r2SCAN+rVV10 run on La₂MgCBi in P4/mmm, #123 finished: Bi quadrupolar coupling constant C_Q (absolute value) = 305 MHz, highest Bi NQR frequency = 50.9 MHz
r2SCAN run on Zn₂Hf₃Mg₂ in Cmmm, #65 finished: Zn quadrupolar coupling constant C_Q (absolute value) = 4.45 MHz, highest Zn NQR frequency = 1.33 MHz
r2SCAN+rVV10 run on Ba₂Li₂SbP in P6̄m2, #187 finished: Sb quadrupolar coupling constant C_Q (absolute value) = 69.9 MHz, highest Sb NQR frequency = 21.0 MHz, principal EFG component V_zz at the P site = -0.62 ×10²¹ V/m², EFG asymmetry (P) = 0.00
r2SCAN run on HfVMo in Imma finished: V quadrupolar coupling constant C_Q (absolute value) = 1.26 MHz, highest V NQR frequency = 0.269 MHz, principal EFG component V_zz at the Mo site = 7.23 ×10²¹ V/m², EFG asymmetry (Mo) = 0.38, Mo quadrupolar coupling constant C_Q (absolute value) = 3.85 MHz, highest Mo NQR frequency = 1.12 MHz
r2SCAN run on NbNi4Ge2 in P42/mnm finished: Ni quadrupolar coupling constant C_Q (absolute value) = 4.64 MHz, highest Ni NQR frequency = 2.39 MHz, principal EFG component V_zz at the Ge site = -3.79 ×10²¹ V/m², EFG asymmetry (Ge) = 0.37, Ge quadrupolar coupling constant C_Q (absolute value) = 18.0 MHz, highest Ge NQR frequency = 2.96 MHz
r2SCAN+rVV10 run on C₁₃H₁₃NO in P1̄, #2 finished: N quadrupolar coupling constant C_Q (absolute value) = 4.19 MHz, highest N NQR frequency = 3.43 MHz
r2SCAN run on CaLa2Pd in Pnma finished: La quadrupolar coupling constant C_Q (absolute value) = 22.4 MHz, highest La NQR frequency = 4.29 MHz, principal EFG component V_zz at the Pd site = 10.6 ×10²¹ V/m², EFG asymmetry (Pd) = 0.56, Pd quadrupolar coupling constant C_Q (absolute value) = 170 MHz, highest Pd NQR frequency = 48.2 MHz
r2SCAN run on NiBa in Cmcm, #63 finished: Ni quadrupolar coupling constant C_Q (absolute value) = 5.89 MHz, highest Ni NQR frequency = 3.15 MHz
r2SCAN run on Pd₂CaAs₂ in I4/mmm, #139 finished: As quadrupolar coupling constant C_Q (absolute value) = 89.9 MHz, highest As NQR frequency = 45.0 MHz
r2SCAN run on Mo₂W₄VNb in P4̄m2, #115 finished: V quadrupolar coupling constant C_Q (absolute value) = 0.447 MHz, highest V NQR frequency = 0.096 MHz, principal EFG component V_zz at the Mo site = -0.74 ×10²¹ V/m², EFG asymmetry (Mo) = 0.52, Mo quadrupolar coupling constant C_Q (absolute value) = 0.394 MHz, highest Mo NQR frequency = 0.113 MHz
r2SCAN+rVV10 run on C₁₇H₁₉ClN₂Ti in P1̄, #2 finished: Cl quadrupolar coupling constant C_Q (absolute value) = 13.5 MHz, highest Cl NQR frequency = 7.39 MHz
r2SCAN run on Rh₃BaGe₂ in Imma, #74 finished: Ge quadrupolar coupling constant C_Q (absolute value) = 37.1 MHz, highest Ge NQR frequency = 5.97 MHz
r2SCAN+rVV10 run on Cr(C₃H₆O)₂(SCN)₂ in P1̄, #2 finished: Cr quadrupolar coupling constant C_Q (absolute value) = 13.0 MHz, highest Cr NQR frequency = 6.95 MHz, principal EFG component V_zz at the O site = -15.8 ×10²¹ V/m², EFG asymmetry (O) = 0.06, O quadrupolar coupling constant C_Q (absolute value) = 9.80 MHz, highest O NQR frequency = 2.94 MHz
r2SCAN run on Ni₉Mn₂As in P4/mmm, #123 finished: As quadrupolar coupling constant C_Q (absolute value) = 14.7 MHz, highest As NQR frequency = 7.33 MHz
r2SCAN run on HfMnAl2 in P4/mmm finished: Mn quadrupolar coupling constant C_Q (absolute value) = 50.8 MHz, highest Mn NQR frequency = 15.2 MHz, principal EFG component V_zz at the Al site = 2.17 ×10²¹ V/m², EFG asymmetry (Al) = 0.64, Al quadrupolar coupling constant C_Q (absolute value) = 7.70 MHz, highest Al NQR frequency = 2.16 MHz
r2SCAN+U run on La2CuPdO6 in P21/c finished: Cu quadrupolar coupling constant C_Q (absolute value) = 105 MHz, highest Cu NQR frequency = 52.7 MHz